crystal	space group	functional	unit cell volume (10 atoms) [Å³]	volume per atom [Å³]
tetragonal Rh₄VHf₅	P4/mmm	r2SCAN	173.7	17.37